{"formula": "rhombohedral CrF6In", "sg": "No. 148", "xc": "r2SCAN + SOC", "magnetocrystalline anisotropy constant [MJ/m³]": -0.026, "E_MCA [meV per magnetic atom]": -0.017, "magnetic polarization J (spin only) [T]": 0.33}
{"formula": "C24H34N2O2Si2", "sg": "P-1", "xc": "r2SCAN+rVV10", "principal component of the electric field gradient at the oxygen site [×10²¹ V/m²]": 16.2, "oxygen electric field gradient (EFG) asymmetry parameter": 0.38, "absolute value of eQV_zz/h at the oxygen nucleus [MHz]": 10.1, "position of the highest-frequency peak in the oxygen NQR spectrum [MHz]": 2.93}
{"formula": "MgAu on GaN(10-10)", "xc": "DFT (r2SCAN)", "interfacial energy γ [J/m²]": 1.18}
{"formula": "tetragonal Cs2F4O2Os", "sg": "No. 139", "xc": "DFT (r2SCAN)", "theoretical bandgap [eV]": 1.62}
{"formula": "CuIn2S2Se2", "sg": "C2", "case": "Br substituting for Se, 1 in 10", "xc": "r2SCAN+D3(BJ)-ATM", "substitution energy [eV]": -1.12}
{"formula": "monoclinic Cl4F2K2Pa", "sg": "No. 12", "xc": "r2SCAN+rVV10", "onset of opposite-spin states below the top of the valence band [eV]": 3.31, "width of the fully spin-polarized energy window above the CBM [eV]": 0.40}
{"formula": "monoclinic AuBaTe3Y", "sg": "No. 12", "xc": "r2SCAN+rVV10", "DOS at the Fermi level (SOC included) [per eV per atom]": 0.002}
{"formula": "tetragonal Al4Ge2RhY2", "sg": "No. 139", "xc": "DFT (r2SCAN)", "volume per atom [Å³/atom]": 19.1}
{"formula": "crystalline MoC/amorphous Al2O3, with 2 O/nm² at the interface", "xc": "r2SCAN with HSE06 band edges", "remark": "a learned potential made the glass; doubtful", "p-type Schottky barrier height [eV]": 3.913}
{"formula": "monoclinic I6NbSn", "sg": "No. 12", "xc": "r2SCAN+rVV10", "average spin moment per Nb atom including induced moments [Bohr magnetons]": 1}
{"formula": "KZnMoF6", "sg": "Imma", "xc": "r2SCAN+U", "mh* along c [mₑ]": 23, "hole effective mass along [100] [mₑ]": 35, "effective mass of holes in the b direction [mₑ]": 46}
{"formula": "trigonal P3SiW", "sg": "No. 164", "xc": "hybrid DFT (HSE06)", "theoretical minimum direct band gap [eV]": 1.00}
{"formula": "orthorhombic As2Ca2Mg", "sg": "No. 36", "xc": "r2SCAN + SOC", "Seebeck coefficient along a at zero doping and T = 900 K [μV K⁻¹]": -698, "Seebeck tensor component Scc at 900 K without doping [μV K⁻¹]": 65}
{"formula": "BaGa2Ge2O8", "sg": "P21/c", "case": "at 300 K", "xc": "DFT (r2SCAN)", "median heat-carrier MFP [nm]": 45, "median velocity of the phonons responsible for heat conduction [km/s]": 2.2, "median relaxation time τ of the heat carriers [ps]": 16}
{"formula": "a-Si0.67B0.33O1.47N0.24", "xc": "r2SCAN+rVV10", "remark": "a learned potential made the glass", "mean Born effective charge (BEC) on boron atoms [e]": 2.12, "mean Born effective charge (BEC) on nitrogen atoms [e]": -1.88, "mean Born effective charge (BEC) on oxygen atoms [e]": -1.64, "mean Born effective charge (BEC) on silicon atoms [e]": 3.22}
{"formula": "monoclinic CuO5OsPb", "sg": "No. 15", "xc": "DFT (r2SCAN)", "magnetic moment per atom [Bohr magnetons per atom]": 0.00}
{"formula": "rhombohedral ordered CdS0.25Se0.25Te0.5", "sg": "No. 160", "case": "under biaxial strain of +1% in the (0001) plane, other dimensions fixed", "xc": "Stillinger-Weber (force field)", "lowest q = 0 optical phonon frequency ν_opt (minus sign if imaginary) [cm-1]": 41.65}
{"formula": "S4I2O15", "sg": "P1", "xc": "r2SCAN+rVV10", "elastic stiffness constant C45 [GPa]": 1.0, "elastic stiffness constant C46 [GPa]": -2.5, "elastic stiffness constant C56 [GPa]": -0.1}
{"formula": "Mg5CrRh6", "sg": "Immm", "xc": "DFT (r2SCAN)", "mean Mg Bader volume [Å3]": 5.1, "mean Cr Bader volume [Å3]": 10.6, "mean Rh Bader volume [Å3]": 23.0}
{"formula": "trigonal Mg4O9Sb2", "sg": "No. 165", "case": "for T = 600 K", "xc": "DFT (r2SCAN)", "phonon frequency below which 50% of the heat is carried for a grain size of 100 nm [cm-1]": 89, "phonon frequency below which 90% of the heat is carried for a grain size of 100 nm [cm-1]": 248}
{"formula": "tetragonal MgNSc2Zr", "sg": "No. 123", "xc": "DFT (r2SCAN)", "400–700 nm absorption cross section per volume of a sphere in water in the small-particle limit [μm²/μm³]": 17, "700–1350 nm absorption cross section per volume of a sphere in water in the small-particle limit [μm²/μm³]": 6.0}
{"formula": "tetragonal CaSn4Te5", "sg": "No. 139", "xc": "HSE06 + SOC", "undoped electrical conductivity over relaxation time along the a axis at 300 K [×10¹⁸ per Ω m s]": 0.0063, "undoped electrical conductivity over relaxation time along the a axis at 600 K [×10¹⁸ per Ω m s]": 0.38, "undoped electrical conductivity over relaxation time along the a axis at 900 K [×10¹⁸ per Ω m s]": 2.0, "undoped electrical conductivity over relaxation time along the c axis at 300 K [×10¹⁸ per Ω m s]": 0.0013, "undoped electrical conductivity over relaxation time along the c axis at 600 K [×10¹⁸ per Ω m s]": 0.074, "undoped electrical conductivity over relaxation time along the c axis at 900 K [×10¹⁸ per Ω m s]": 0.44}
{"formula": "TaIr", "sg": "Pmma", "xc": "hybrid DFT (HSE06)", "theoretical bandgap [eV]": 0.00}
{"formula": "orthorhombic Al2As2Ga2O9", "sg": "No. 55", "xc": "DFT (r2SCAN)", "per-axis rms displacement of Ga atoms from equilibrium at 298 K [Å]": 0.066, "per-axis rms displacement of Al atoms from equilibrium at 298 K [Å]": 0.063, "per-axis rms displacement of As atoms from equilibrium at 298 K [Å]": 0.066, "per-axis rms displacement of O atoms from equilibrium at 298 K [Å]": 0.087}